Calculated properties

We ran DFT-PBEsol on Co2NbSi2 (I4/mmm) (+2.4% biaxial strain in the (100) plane) and found that its min. optical phonon freq. at Γ (imag. as negative) is 141.4 cm^-1.
When the Mo 3d XPS peak of Gd3MoO7 (P212121) (reference: molybdenum, in space group 229) is calculated with DFT-r2SCAN, the initial-state contribution to the binding energy shift is 2.03 eV.
When the (100) surface of TiPd5Cu2 (I4/mmm) (9.8 Å film) is calculated with EAM (force field), the surface energy γ is 1.59 J m⁻².
When Al on Zr's site next to F on O's site in HfZrO4 (Pc) (an ordered alloy) is calculated with DFT-HSE06 (remark: the host may rearrange around Al_Zr(+1)), the Eb for Fermi level at the host's own trapped hole's level (positive if bound) is 0.02 eV.
We ran DFT-r2SCAN on La5Cu4GaAl15 (I4mm) and found that its CIELAB lightness is 81, its CIE a* is 1, its b* coordinate in CIELAB colour space is 1 and its C*ab is 2.
We ran r2SCAN+rVV10 on Al and Cd on each other's sites in CdAlAsSe (R3m) (charge: 0) and found that its swap energy ΔE_swap for two nearby atoms is 0.31 eV.
We ran r2SCAN+rVV10 with HSE06 band edges on hexagonal close-packed Lu(0001)/cubic SiC2N4(111) (remark: this method failed a lab check: a barrier's change between two metals on one substrate) and found that its Schottky barrier to the conduction band is 1.77 eV and its Schottky barrier to the valence band is 3.80 eV.
When TlNa2AgO2 (I4/mmm) is calculated with DFT-PBEsol, the theoretical density is 6.479 g/cm³, the average nearest-neighbor distance ⟨dNN⟩ is 2.224 Å, the a is 4.629 Å, the length of lattice vector c is 9.335 Å and the ⟨d⟩ from the Tl site to its 14 NNs is 3.194 Å.